{"compound": "Ga2GeO5", "space_group": "#2", "method": "r2SCAN, averaged at 300 K", "direction-averaged hole mass [mₑ]": 2.96}
{"compound": "PbHfO3", "space_group": "#161", "method": "r2SCAN, averaged at 300 K", "direction-averaged hole mass [mₑ]": 1.04}
{"compound": "AgAlTe2", "space_group": "#115", "method": "r2SCAN+rVV10, averaged at 300 K", "direction-averaged hole mass [mₑ]": 0.57}
{"compound": "CuI", "space_group": "#164", "method": "r2SCAN+D4, averaged at 300 K", "direction-averaged hole mass [mₑ]": 2.31, "experiment": "CuI (F-43m): hole mass = 1.4 m_e (from emission band temperature shift, exciton-electron collision emission)"}
{"compound": "ZrNI", "space_group": "R-3m", "method": "r2SCAN+rVV10, averaged at 300 K", "direction-averaged hole mass [mₑ]": 0.72}
{"compound": "LiZn2BO4", "space_group": "#31", "method": "r2SCAN, averaged at 300 K", "direction-averaged hole mass [mₑ]": 2.37}
{"compound": "Li3AgBr4", "space_group": "#221", "method": "r2SCAN+rVV10, averaged at 300 K", "direction-averaged hole mass [mₑ]": 0.58}
{"compound": "Li2CaO2", "space_group": "P-3m1", "method": "a calculation of effective masses (r2SCAN on HSE06's structure, without spin-orbit coupling)", "direction-averaged hole mass [mₑ]": 1.87, "electron effective mass for density of states calculations [mₑ]": 2.24, "smallest principal value of the conduction-band effective mass tensor [mₑ]": 0.66, "heaviest principal electron mass [mₑ]": 2.35, "interband spacing to the next-higher band at the electron band edge [eV]": 2.95, "valence-band DOS effective mass [mₑ]": 3.65}
{"compound": "paratellurite (TeO2)", "method": "a calculation of effective masses (r2SCAN on HSE06's structure, without spin-orbit coupling)", "direction-averaged hole mass [mₑ]": 2.819, "electron effective mass for density of states calculations [mₑ]": 2.642, "smallest principal value of the conduction-band effective mass tensor [mₑ]": 0.992, "heaviest principal electron mass [mₑ]": 1.271, "interband spacing to the next-higher band at the electron band edge [eV]": 1.14, "valence-band DOS effective mass [mₑ]": 7.104}
{"compound": "MgZnO2", "space_group": "#26", "method": "a calculation of effective masses (r2SCAN on HSE06's structure, without spin-orbit coupling)", "direction-averaged hole mass [mₑ]": 2.86, "electron effective mass for density of states calculations [mₑ]": 0.30, "smallest principal value of the conduction-band effective mass tensor [mₑ]": 0.30, "heaviest principal electron mass [mₑ]": 0.32, "interband spacing to the next-higher band at the electron band edge [eV]": 4.09, "valence-band DOS effective mass [mₑ]": 5.94}
{"compound": "BaZnTe2O7", "space_group": "#40", "method": "r2SCAN, averaged at 300 K", "direction-averaged hole mass [mₑ]": 1.59}
{"compound": "Li2BaP2", "space_group": "#139", "method": "r2SCAN+rVV10, without spin-orbit coupling, averaged at 300 K", "direction-averaged hole mass [mₑ]": 0.58}
{"compound": "AgMgScCl6", "space_group": "P312", "method": "r2SCAN+rVV10, averaged at 300 K", "direction-averaged hole mass [mₑ]": 2.77}
{"compound": "Fe2Se3", "space_group": "#9", "method": "r2SCAN, averaged at 300 K", "direction-averaged hole mass [mₑ]": 1.25}
{"compound": "InSb2S4I", "space_group": "C2/m", "method": "r2SCAN+rVV10, averaged at 300 K", "direction-averaged hole mass [mₑ]": 1.73}
{"compound": "Sr8TiSn3O16", "space_group": "Immm", "method": "r2SCAN, averaged at 300 K", "direction-averaged hole mass [mₑ]": 1.81}
{"compound": "CsAgTe", "space_group": "#194", "method": "r2SCAN+rVV10, averaged at 300 K", "direction-averaged hole mass [mₑ]": 0.39}
{"compound": "InAlS3", "space_group": "#36", "method": "r2SCAN+rVV10, averaged at 300 K", "direction-averaged hole mass [mₑ]": 1.34}
{"compound": "PtGeS3", "space_group": "#51", "method": "a calculation of effective masses (r2SCAN on HSE06+D3's structure, without spin-orbit coupling)", "direction-averaged hole mass [mₑ]": 0.59, "electron effective mass for density of states calculations [mₑ]": 0.30, "smallest principal value of the conduction-band effective mass tensor [mₑ]": 0.27, "heaviest principal electron mass [mₑ]": 0.39, "interband spacing to the next-higher band at the electron band edge [eV]": 1.02, "valence-band DOS effective mass [mₑ]": 0.67}
{"compound": "Cs2O2", "space_group": "Immm", "method": "r2SCAN+rVV10, averaged at 300 K", "direction-averaged hole mass [mₑ]": 1.71}
{"compound": "CuGa2Si2As5", "space_group": "#1", "method": "a calculation of effective masses (r2SCAN on HSE06's structure, without spin-orbit coupling)", "direction-averaged hole mass [mₑ]": 0.35, "electron effective mass for density of states calculations [mₑ]": 0.28, "smallest principal value of the conduction-band effective mass tensor [mₑ]": 0.16, "heaviest principal electron mass [mₑ]": 0.21, "interband spacing to the next-higher band at the electron band edge [eV]": 0.80, "valence-band DOS effective mass [mₑ]": 0.70}
{"compound": "CrSBr", "space_group": "#131", "method": "r2SCAN, averaged at 300 K", "direction-averaged hole mass [mₑ]": 0.89}
{"compound": "BiSI", "space_group": "P4/nmm", "method": "r2SCAN+rVV10, averaged at 300 K", "direction-averaged hole mass [mₑ]": 1.08}
{"compound": "Cd2ScSbO6", "space_group": "#146", "method": "a calculation of effective masses (r2SCAN on HSE06's structure, without spin-orbit coupling)", "direction-averaged hole mass [mₑ]": 2.61, "electron effective mass for density of states calculations [mₑ]": 0.31, "smallest principal value of the conduction-band effective mass tensor [mₑ]": 0.31, "heaviest principal electron mass [mₑ]": 0.34, "interband spacing to the next-higher band at the electron band edge [eV]": 2.61, "valence-band DOS effective mass [mₑ]": 4.08}